According to DFT (r2SCAN), cubic CoFeNb₆ (Pm3̄, No. 200) has a conventional cell volume (Z = 1) of 131.7 Å³.
According to SOGGA11, rhombohedral ZnHg₃SnTe₅ (R3m, No. 160) has a conventional cell volume (hexagonal axes) of 1168 Å³, a number of formula units Z of 3 and a volume per atom of 38.93 Å³.
At the DFT (r2SCAN) level, monoclinic Al₈Pt₄WRu (C2/m, No. 12) shows a conventional cell volume (28 atoms) of 430.2 Å³ and a volume per atom of 15.36 Å³.
At the WC level, antiperovskite Ba3SnO (Pm-3m) shows a conventional cell volume of 157.3 Å³, a number of formula units Z of 1 and a volume per atom of 31.46 Å³.
According to r2SCAN+rVV10, triclinic TaNa₃I₂F₆ (P1̄, No. 2) has a conventional cell volume (Z = 2) of 508.6 Å³.
At the hybrid DFT (HSE06) level, tetragonal Al₄Ni₅CoTa₂ (I4/mmm, No. 139) shows a conventional cell volume (Z = 2) of 296.4 Å³.
At the r2SCAN+U+rVV10 level, tetragonal FeBi₂O₅ (P4/nmm, No. 129) shows a conventional cell volume of 257.1 Å³, a number of atoms in the cell of 16 and a volume per atom of 16.07 Å³.
At the DFT (r2SCAN) level, β-gallium oxyhydroxide (Pmn2₁, No. 31) shows a conventional cell volume (Z = 2) of 63.20 Å³.
At the DFT-PBE level, tetragonal SrBaO₂ (P4/mmm, No. 123) shows a conventional cell volume of 81.31 Å³ and a number of formula units Z of 1.
According to hybrid DFT (HSE06), trigonal Sc₃InN₂As₂ (P3m1, No. 156) has a conventional cell volume of 163.8 Å³ and a number of atoms in the cell of 8.
At the DFT-PBEsol level, monoclinic Bi₃Ba₂Au₈P (Pm, No. 6) shows a conventional cell volume of 335.9 Å³ and a number of formula units Z of 1.
According to SevenNet-l3i5 (machine-learned potential), monoclinic ZnHg₅Se₃Te₃ (Cm, No. 8) has a conventional cell volume of 782.7 Å³ and a number of atoms in the cell of 24.
At the rVV10 level, trigonal InAl₃S₄F₄ (P3m1, No. 156) shows a conventional cell volume of 240.8 Å³ and a number of atoms in the cell of 12.
At the DFT (r2SCAN) level, hexagonal AlIn₂La₆ (P6̄2m, No. 189) shows a conventional cell volume of 304.8 Å³ and a number of atoms in the cell of 9.
According to DFT-PBEsol, orthorhombic Ir₂MgSi₂ (Pmmn, No. 59) has a conventional cell volume of 152.2 Å³ and a number of atoms in the cell of 10.
At the DFT-PBEsol level, LaCuZnGa2 (I-4m2) shows a conventional cell volume (10 atoms) of 184.0 Å³.